Li3BO (R-3m), spin-orbit: if heavy by linear response in r2SCAN => electron-phonon coupling constant 0.58